Computed values

Fe₂MnGa (F-43m) | r²SCAN | interband ε2 (3 eV): 13 | interband ε2 (5 eV): 6.8
CsPtUO₆ (Imma) | r²SCAN | plasma frequency: 1.48 eV | rms Fermi velocity: 1.98 ×10⁵ m/s | resistivity times mean free path: 47.3 ×10⁻¹⁶ Ω m² | lowest plasma frequency: 1.03 eV | highest plasma frequency: 2.05 eV | resistivity times mean free path along best axis: 28.0 ×10⁻¹⁶ Ω m²
Ti₃Ru₄Zn (P4/mmm) | r²SCAN | bulk modulus: 221 GPa
PtZn5 (C2/m) | r²SCAN | states at the Fermi level per eV per atom of its element (Pt 5d): 0.13 | states at the Fermi level per eV per atom of its element (Zn 3d): 0.006